First-principles data

* tetragonal K<sub>3</sub>NaSn<sub>3</sub>Se<sub>8</sub> in P4/nbm, #125, 119Sn Mössbauer resonance: r2SCAN+rVV10 ⟨δ⟩ relative to CaSnO<sub>3</sub> or SnO<sub>2</sub> 1.60 mm/s
* orthorhombic Sr<sub>2</sub>NiAuSn<sub>4</sub> in Amm2, #38, 119Sn Mössbauer resonance: r2SCAN ⟨δ⟩ relative to CaSnO<sub>3</sub> or SnO<sub>2</sub> 1.97 mm/s
* orthorhombic CaSn<sub>5</sub> in Cmmm, #65, 119Sn Mössbauer resonance: r2SCAN ⟨δ⟩ relative to CaSnO<sub>3</sub> or SnO<sub>2</sub> 2.50 mm/s
* La3Mn2Sn7 in Cmmm, 119Sn Mössbauer spectrum: r2SCAN ⟨δ⟩ relative to CaSnO<sub>3</sub> or SnO<sub>2</sub> 2.11 mm/s
* trigonal Li<sub>9</sub>Al<sub>4</sub>Sn<sub>5</sub> in P-3m1, #164, 119Sn Mössbauer resonance: r2SCAN ⟨δ⟩ relative to CaSnO<sub>3</sub> or SnO<sub>2</sub> 2.01 mm/s
* tetragonal CaSn<sub>4</sub>Te<sub>5</sub> in I4/mmm, #139, 119Sn Mössbauer resonance: r2SCAN+rVV10 ⟨δ⟩ relative to CaSnO<sub>3</sub> or SnO<sub>2</sub> 3.54 mm/s
* LaScAg2Sn2 in P3m1, 119Sn Mössbauer spectrum: r2SCAN ⟨δ⟩ relative to CaSnO<sub>3</sub> or SnO<sub>2</sub> 1.74 mm/s
* orthorhombic CaPt<sub>2</sub>Sn<sub>4</sub> in Pnma, #62, 119Sn Mössbauer resonance: r2SCAN ⟨δ⟩ relative to CaSnO<sub>3</sub> or SnO<sub>2</sub> 2.11 mm/s
* Ca3Zn2Sn3 in Cmcm, 119Sn Mössbauer spectrum: r2SCAN ⟨δ⟩ relative to CaSnO<sub>3</sub> or SnO<sub>2</sub> 1.89 mm/s
* tetragonal ZrRu<sub>4</sub>Sn<sub>3</sub> in I4/mmm, #139, 119Sn Mössbauer resonance: r2SCAN ⟨δ⟩ relative to CaSnO<sub>3</sub> or SnO<sub>2</sub> 1.27 mm/s
* cubic Sn<sub>4</sub>BiSb<sub>3</sub> in Pm-3m, #221, 119Sn Mössbauer resonance: r2SCAN+rVV10 ⟨δ⟩ relative to CaSnO<sub>3</sub> or SnO<sub>2</sub> 2.54 mm/s
* Sn4Se3S in P2/c, 119Sn Mössbauer spectrum: r2SCAN+rVV10 ⟨δ⟩ relative to CaSnO<sub>3</sub> or SnO<sub>2</sub> 3.69 mm/s
* orthorhombic SrCuSn in Imm2, #44, 119Sn Mössbauer resonance: r2SCAN ⟨δ⟩ relative to CaSnO<sub>3</sub> or SnO<sub>2</sub> 1.90 mm/s